Computed values

[hybrid DFT (HSE06)] LaGa(PO₄)₂ (P3̄, No. 147): computed Eg = 7.27 eV
[hybrid DFT (HSE06)] Ba2V2O7 (P-1): ε∞ = 3.51, optical index n = 1.87, refractive index anisotropy (Δn) = 0.114, sub-bandgap reflectance = 0.092, electronic polarizability αe = 19.3 Å³ per formula unit
[r2SCAN+U shifted to the HSE06 gap] Ba₃Ce₂O₅F₂ (I4/mmm, No. 139): long-wavelength refractive index = 1.87, ε∞ = 3.49, 589 nm refractive index = 1.96, zero-frequency electronic birefringence Δn(0) = 0.041, birefringence (λ = 589 nm) = 0.066, E_onset (direct absorption, α = 1/μm) = 2.45 eV
[MACE-MPA-0 (machine-learned potential)] Na2HgSiSe4 (I-42m): E_f = -0.66 eV/atom
[r2SCAN+rVV10] C₇H₃NF₂ (P1̄, No. 2): distance to the convex hull = 376 meV atom⁻¹, cohesive energy = 5.42 eV/atom, theoretical density = 1.63 g/cc
[DFT (r2SCAN)] Ti₂Ga₅ (P4/mbm, No. 127) (remark: metallic, and in good metals electrons carry most of the heat): B/G ratio = 1.44, longitudinal sound velocity vL = 5.58 km s⁻¹, shear-wave speed cs = 3.35 km s⁻¹, Debye sound velocity vD = 3.70 km s⁻¹, Debye temperature TD = 434 K, minimum phonon thermal conductivity = 1.1 W m⁻¹ K⁻¹
[r2SCAN+rVV10] VTe₂ (P6̄m2, No. 187): spin polarization P at the Fermi energy = 4 %
[DFT (r2SCAN)] Hf₂Ni₃Au (P4mm, No. 99): G = 62.0 GPa, E = 166 GPa, Poisson ratio = 0.34, theoretical density = 13.4 g/cc, bulk modulus (K) = 172 GPa, universal anisotropy factor AU = 0.76
[DFT (r2SCAN)] Zr₂CuGe₂ (C2/m, No. 12): imaginary part of the interband dielectric function at 0.5 eV = 40, imaginary part of the interband dielectric function at 0.75 eV = 27, imaginary part of the interband dielectric function at 1 eV = 27, imaginary part of the interband dielectric function at 1.25 eV = 26, imaginary part of the interband dielectric function at 1.5 eV = 23, imaginary part of the interband dielectric function at 2 eV = 20
[DFT (r2SCAN)] NaCaMgAlSi4O12 (C2): bulk elastic modulus = 129 GPa
[r2SCAN+rVV10] Gd(NO3)(OH)2 (P21): net spin moment = 0.00 μB/atom
[r2SCAN+rVV10] o'-P₂O₅: isochoric specific heat capacity (298 K) = 0.727 J/g·K
[r2SCAN+rVV10] Ca₂CeN₂ (R3̄m, No. 166): Ca-site Vzz = -1.48 ×10²¹ V/m², Ca quadrupolar asymmetry parameter ηQ = 0.00, absolute value of eQV_zz/h at the calcium nucleus = 1.46 MHz, maximum calcium nuclear quadrupole resonance (NQR) frequency = 0.312 MHz, N-site Vzz = 0.60 ×10²¹ V/m², N quadrupolar asymmetry parameter ηQ = 0.00
[HSE06 + spin-orbit coupling] V₂Mo₂O₁₁ (R3̄m, No. 166): thermoelectric power of the undoped crystal at 900 K = -620 μV/K
[hybrid DFT (HSE06)] monoclinic Ga₂S₃ (Cc, No. 9), chromium-on-gallium substitution, Wyckoff site 4a, x = 0.16, y = 0.4, z = 0.49: (+/0) defect level above the top of the valence band = 0.28 eV, (+/0) defect level below the bottom of the conduction band = 2.67 eV, (0/-) defect level above the top of the valence band = 1.37 eV, (0/-) defect level below the bottom of the conduction band = 1.58 eV
[r2SCAN with HSE06 band edges] NbO/InGaP₂(001) Schottky contact (remark: this method failed its lab check): ΦBn = 1.07 eV, ΦBp = 0.67 eV
[r2SCAN with HSE06 band edges] Ni₃Sn₄/GaN(0001) Schottky contact (remark: this method failed its lab check): ΦBn = 1.03 eV, ΦBp = 2.12 eV
[DFT (PBEsol)] TiFe₄In (F4̄3m, No. 216), +1.6% biaxial strain parallel to (111) (remark: doubtful): net spin moment = 1.01 μB/atom
[RPA] monoclinic GeP, based on the r²SCAN-rVV10 crystal structure: E_f = -0.03 eV/atom [expt.: formation enthalpy -21 kJ/mol, or -0.11 eV/atom (298.15 K)]
[DFT (r2SCAN)] Fe2Co3Ga (P-3m1), +3% biaxial strain in the (0001) plane: net spin moment = 1.67 μB/atom
[r2SCAN+rVV10] TiSBr (Pmmn, No. 59): E_f = -1.55 eV/atom
[r2SCAN+rVV10] C₁₈H₂₈N₄O₂S₂Si (P1̄, No. 2): distance to the convex hull = 172 meV atom⁻¹, cohesive energy = 4.58 eV/atom, theoretical density = 1.38 g/cc
[GW (G0W0@r2SCAN)] Cd₄BeSe₅ (I4̄, No. 82): computed Eg = 2.23 eV
[hybrid DFT (HSE06)] Zn8Se7S (F-43m), F on Se's site, site 24g at 0.5 0.25 0.25: (+/-) defect level above the top of the valence band = 2.08 eV, (+/-) defect level below the bottom of the conduction band = 0.39 eV